DFT results

Li4ZnGa2 [Cmcm], (130) surface by r2SCAN meta-GGA → surface energy 0.68 J/m²
CuGaTeSe [R3m] by r2SCAN+rVV10 → vibrational free energy (50 K) 24 meV/atom, vibrational free energy (100 K) 19 meV/atom, vibrational free energy (298 K) -41 meV/atom, vibrational free energy (600 K) -194 meV/atom, vibrational free energy (1000 K) -457 meV/atom
LaScNi10 [Pmmm] by r2SCAN meta-GGA → states at the Fermi level 0.72 per eV per atom
Cd$_{2}$SnSiP$_{4}$ [I$\bar{4}$], Si-on-Sn antisite (Si$_{\mathrm{Sn}}$), under the most favorable growth conditions for the defect by r2SCAN with HSE06 band edges → formation energy with Fermi level at valence band top (charge +2) 0.72 eV, formation energy with Fermi level at valence band top (charge 0) 0.18 eV
Nb$_{2}$Pd$_{3}$Se$_{8}$ [Pbam], Br on the Se site (Br$_{\mathrm{Se}}$), 4h position, fractional coordinates 0.07, 0.38, 0.5 by DD-RSH-CAM (remark: further charges may be stable) → transition level above valence band (+1/0) 0.84 eV, transition level below conduction band (+1/0) 0.16 eV
In3Ni2 [Immm] by DFT (PBEsol) → calculated band gap 0.00 eV
KTiCl$_{3}$ [P1] by r2SCAN+U+rVV10 shifted to the HSE06 gap → calculated onset above band gap 0.21 eV, direct absorption at 589 nm 0.00 per μm, efficiency of an ideal solar cell 0.5 μm thick by direct absorption 3.3 %
a-Nb$_{22}$P$_{10}$Si$_{6}$Zr$_{62}$ by r2SCAN meta-GGA (remark: a learned potential made the glass; this method failed its lab check) → total thermal conductivity (100 K) 1.91 W/(m K), total thermal conductivity (150 K) 2.72 W/(m K), total thermal conductivity (200 K) 3.49 W/(m K), total thermal conductivity (250 K) 4.26 W/(m K), total thermal conductivity (400 K) 6.56 W/(m K), total thermal conductivity (500 K) 8.12 W/(m K)
RhSbAs [P2$_{1}$/c], C on the As site (C$_{\mathrm{As}}$) by HSE06 hybrid DFT (remark: further charges may be stable) → transition level above valence band (+1/-1) 0.13 eV, transition level below conduction band (+1/-1) 0.46 eV
Cu$_{2}$SiTe$_{3}$ [Cc], calculated at 300 K by r2SCAN+rVV10 → lattice thermal conductivity within one 100 nm grain (a) 3.3 W/(m K), lattice thermal conductivity within one 100 nm grain (b) 3.0 W/(m K), lattice thermal conductivity within one 100 nm grain (c) 3.0 W/(m K)
FeRh10B3 [Fm-3m], double counting: fixed, kelvin: 600 by r2SCAN+DMFT at 600 K with a fixed double counting, paramagnetic → paramagnet's gap by DMFT 0.0 eV, paramagnet's largest lasting local moment along one axis by DMFT 2.96 μB, largest instantaneous local moment along one axis by DMFT 3.11 μB
Ge$_{2}$Sn$_{3}$C$_{3}$ [Pm] by LAK → density of states within about 0.2 eV of the Fermi level 0.032 states/eV per atom